Computed values

r2SCAN predicts that Rb$_4$Mo$_5$O$_{15}$(SeO$_3$)$_2$·2H$_2$O (C2) has an electron density of states mass of 12 m_e, an effective density of conduction states at 300 K of 9.9e+20 per cm³, a distance to the next conduction band of 0.06 eV, a hole mass of 27 m_e, a hole density of states mass of 11 m_e and an effective density of valence states at 300 K of 9.4e+20 per cm³.
r2SCAN predicts that SrCuF5 (C2/c) has an electron density of states mass of 9.1 m_e, an effective density of conduction states at 300 K of 6.9e+20 per cm³, a distance to the next conduction band of its spin of 0.77 eV, a hole mass of 9.6 m_e, a hole density of states mass of 13 m_e and an effective density of valence states at 300 K of 1.2e+21 per cm³.
r2SCAN predicts that AmSb$_5$O$_{12}$ (R-3m) has an electron density of states mass of 11 m_e, an effective density of conduction states at 300 K of 8.9e+20 per cm³, a distance to the next conduction band of its spin of 1.76 eV, a distance to the conduction bottom of the other spin of 1.85 eV, a hole mass of 29 m_e and a hole density of states mass of 13 m_e.
r2SCAN+rVV10 predicts that KTlI2 (R-3m) has an electron density of states mass of 0.49 m_e, an effective density of conduction states at 300 K of 8.5e+18 per cm³, a distance to the next conduction band of 1.32 eV, a hole mass of 1.3 m_e, a hole density of states mass of 1.3 m_e and an effective density of valence states at 300 K of 3.8e+19 per cm³.
r2SCAN+rVV10 predicts that MgCaBaAs$_2$ (Cmc2$_1$) has an electron density of states mass of 0.47 m_e, an effective density of conduction states at 300 K of 8.1e+18 per cm³, a distance to the next conduction band of 1.25 eV, a hole mass of 0.45 m_e, a hole density of states mass of 0.58 m_e and an effective density of valence states at 300 K of 1.1e+19 per cm³.
r2SCAN+rVV10 gives C$_{16}$H$_{14}$N$_4$S$_2$ (Pc) an electron density of states mass of 2.3 m_e, an effective density of conduction states at 300 K of 8.6e+19 per cm³, a distance to the next conduction band of 0.00 eV, a hole mass of 6.0 m_e, a hole density of states mass of 8.2 m_e and an effective density of valence states at 300 K of 5.9e+20 per cm³.
r2SCAN predicts that PbCdC$_2$O$_6$ (R-3) has an electron density of states mass of 0.68 m_e, an effective density of conduction states at 300 K of 1.4e+19 per cm³, a distance to the next conduction band of 1.22 eV, a hole mass of 2.5 m_e, a hole density of states mass of 11 m_e and an effective density of valence states at 300 K of 8.8e+20 per cm³.
r2SCAN gives CaCO3 (P21) an electron density of states mass of 2.8 m_e, an effective density of conduction states at 300 K of 1.1e+20 per cm³, a distance to the next conduction band of 0.42 eV, a hole mass of 3.9 m_e, a hole density of states mass of 6.0 m_e and an effective density of valence states at 300 K of 3.7e+20 per cm³.
r2SCAN gives Rb3Pu(AsO4)2 (C2/m) an electron density of states mass of 22 m_e, an effective density of conduction states at 300 K of 2.5e+21 per cm³, a distance to the next conduction band of its spin of 0.02 eV, a hole density of states mass of 21 m_e, an effective density of valence states at 300 K of 2.4e+21 per cm³ and a distance to the next valence band of its spin of 0.16 eV.
r2SCAN+U predicts that CrTiTaO6 (P-31c) has an electron density of states mass of 6.0 m_e, an effective density of conduction states at 300 K of 3.7e+20 per cm³, a distance to the next conduction band of its spin of 0.00 eV, a hole mass of 3.8 m_e, a hole density of states mass of 11 m_e and an effective density of valence states at 300 K of 9e+20 per cm³.
r2SCAN+rVV10 gives PuAgBr$_4$ (C2/m) an electron density of states mass of 22 m_e, an effective density of conduction states at 300 K of 2.6e+21 per cm³, a distance to the next conduction band of its spin of 0.12 eV, a hole density of states mass of 28 m_e, an effective density of valence states at 300 K of 3.7e+21 per cm³ and a distance to the next valence band of its spin of 0.07 eV.
r2SCAN predicts that RhSi2O(PO4)3 (P321) has an electron density of states mass of 30 m_e, an effective density of conduction states at 300 K of 4.1e+21 per cm³, a distance to the next conduction band of 0.00 eV, a hole mass of 5.9 m_e, a hole density of states mass of 10 m_e and an effective density of valence states at 300 K of 8.5e+20 per cm³.
r2SCAN+rVV10 predicts that Ga$_2$PbBr$_4$ (Cmmm) has an electron density of states mass of 0.41 m_e, an effective density of conduction states at 300 K of 6.5e+18 per cm³, a distance to the next conduction band of 0.00 eV, a hole mass of 0.29 m_e, a hole density of states mass of 0.29 m_e and an effective density of valence states at 300 K of 3.9e+18 per cm³.
r2SCAN+rVV10 gives MnYFrSe$_3$ (Cmcm) an electron density of states mass of 4.0 m_e, an effective density of conduction states at 300 K of 2e+20 per cm³, a distance to the next conduction band of its spin of 0.02 eV, a hole mass of 3.8 m_e, a hole density of states mass of 7.3 m_e and an effective density of valence states at 300 K of 5e+20 per cm³.
r2SCAN+rVV10 predicts that CsS$_2$ (I-42d) has an electron density of states mass of 1.9 m_e, an effective density of conduction states at 300 K of 6.5e+19 per cm³, a distance to the next conduction band of 0.40 eV, a hole mass of 4.5 m_e, a hole density of states mass of 7.4 m_e and an effective density of valence states at 300 K of 5.1e+20 per cm³.
r2SCAN+rVV10 gives ScAg$_2$Cl$_5$ (Cmcm) an electron density of states mass of 4.8 m_e, an effective density of conduction states at 300 K of 2.7e+20 per cm³, a distance to the next conduction band of 0.00 eV, a hole mass of 3.2 m_e, a hole density of states mass of 5.3 m_e and an effective density of valence states at 300 K of 3.1e+20 per cm³.
r2SCAN predicts that CuBaP (P2$_1$3) has an electron density of states mass of 2.5 m_e, an effective density of conduction states at 300 K of 1e+20 per cm³, a distance to the next conduction band of 0.00 eV, a hole mass of 1.2 m_e, a hole density of states mass of 5.9 m_e and an effective density of valence states at 300 K of 3.6e+20 per cm³.
r2SCAN+rVV10 gives C$_{17}$H$_{12}$N$_2$ (P-1) an electron density of states mass of 5.6 m_e, an effective density of conduction states at 300 K of 3.3e+20 per cm³, a distance to the next conduction band of 0.03 eV, a hole mass of 3.5 m_e, a hole density of states mass of 5.3 m_e and an effective density of valence states at 300 K of 3.1e+20 per cm³.
r2SCAN+rVV10 predicts that Y3Ag3ZrTe8 (R-3m) has an electron density of states mass of 1.0 m_e, an effective density of conduction states at 300 K of 2.6e+19 per cm³, a distance to the next conduction band of 0.00 eV, a hole mass of 0.30 m_e, a hole density of states mass of 0.66 m_e and an effective density of valence states at 300 K of 1.3e+19 per cm³.
r2SCAN+rVV10 gives C4H10Cl2N6O4Zn (P21/c) an electron density of states mass of 5.7 m_e, an effective density of conduction states at 300 K of 3.5e+20 per cm³, a distance to the next conduction band of 0.00 eV, a hole mass of 4.0 m_e, a hole density of states mass of 3.7 m_e and an effective density of valence states at 300 K of 1.8e+20 per cm³.
r2SCAN gives MgB$_2$O$_4$ (Pbcn) an electron density of states mass of 0.50 m_e, an effective density of conduction states at 300 K of 8.9e+18 per cm³, a distance to the next conduction band of 0.85 eV, a hole mass of 4.2 m_e, a hole density of states mass of 5.9 m_e and an effective density of valence states at 300 K of 3.6e+20 per cm³.
r2SCAN predicts that PuMnAc$_2$S$_6$ (R-3) has an electron density of states mass of 5.7 m_e, an effective density of conduction states at 300 K of 3.4e+20 per cm³, a distance to the next conduction band of its spin of 0.06 eV, a distance to the conduction bottom of the other spin of 1.28 eV, a hole mass of 2.5 m_e and a hole density of states mass of 2.5 m_e.
r2SCAN gives PaKN$_2$ (R-3m) an electron density of states mass of 2.9 m_e, an effective density of conduction states at 300 K of 1.2e+20 per cm³, a distance to the next conduction band of 0.96 eV, a hole mass of 1.1 m_e, a hole density of states mass of 3.2 m_e and an effective density of valence states at 300 K of 1.5e+20 per cm³.
r2SCAN+rVV10 predicts that Tl2Pm2US6 (C2/m) has an electron density of states mass of 3.9 m_e, an effective density of conduction states at 300 K of 2e+20 per cm³, a distance to the next conduction band of its spin of 0.23 eV, a hole mass of 23 m_e, a hole density of states mass of 12 m_e and an effective density of valence states at 300 K of 1.1e+21 per cm³.
r2SCAN+rVV10 gives IrRbCs$_2$Br$_6$ (Fm-3m) an electron density of states mass of 1.5 m_e, an effective density of conduction states at 300 K of 4.8e+19 per cm³, a distance to the next conduction band of 0.32 eV, a hole mass of 3.8 m_e, a hole density of states mass of 13 m_e and an effective density of valence states at 300 K of 1.2e+21 per cm³.
r2SCAN+U predicts that CrLi$_5$Br$_2$Cl$_6$ (Cmmm) has an electron density of states mass of 6.2 m_e, an effective density of conduction states at 300 K of 3.9e+20 per cm³, a distance to the next conduction band of its spin of 0.00 eV, a distance to the conduction bottom of the other spin of 1.40 eV, a hole mass of 1.9 m_e and a hole density of states mass of 2.4 m_e.
r2SCAN+rVV10 predicts that RbTlSe$_2$H$_2$ (I4/m) has an electron density of states mass of 0.25 m_e, an effective density of conduction states at 300 K of 3.1e+18 per cm³, a distance to the next conduction band of 0.83 eV, a hole mass of 0.77 m_e, a hole density of states mass of 0.72 m_e and an effective density of valence states at 300 K of 1.5e+19 per cm³.
r2SCAN+rVV10 predicts that CdKSeF (P6$_3$mc) has an electron density of states mass of 0.26 m_e, an effective density of conduction states at 300 K of 3.3e+18 per cm³, a distance to the next conduction band of 0.39 eV, a hole mass of 0.84 m_e, a hole density of states mass of 2.9 m_e and an effective density of valence states at 300 K of 1.2e+20 per cm³.
r2SCAN gives Hf$_2$ON$_2$ (P1) an electron density of states mass of 0.69 m_e, an effective density of conduction states at 300 K of 1.4e+19 per cm³, a distance to the next conduction band of 0.57 eV, a hole mass of 2.0 m_e, a hole density of states mass of 3.8 m_e and an effective density of valence states at 300 K of 1.9e+20 per cm³.
r2SCAN predicts that DyY3N4 (Pm-3m) has an electron density of states mass of 0.62 m_e, an effective density of conduction states at 300 K of 1.2e+19 per cm³, a distance to the next conduction band of 0.00 eV, a hole mass of 0.50 m_e, a hole density of states mass of 1.2 m_e and an effective density of valence states at 300 K of 3.5e+19 per cm³.
r2SCAN gives LiSrLaS3 (Pnma) an electron density of states mass of 0.92 m_e, an effective density of conduction states at 300 K of 2.2e+19 per cm³, a distance to the next conduction band of 0.36 eV, a hole mass of 1.3 m_e, a hole density of states mass of 1.7 m_e and an effective density of valence states at 300 K of 5.3e+19 per cm³.
r2SCAN gives tetragonal KH$_2$PO$_4$ an electron density of states mass of 0.52 m_e, an effective density of conduction states at 300 K of 9.3e+18 per cm³, a distance to the next conduction band of 2.32 eV, a hole mass of 20 m_e, a hole density of states mass of 27 m_e and an effective density of valence states at 300 K of 3.5e+21 per cm³.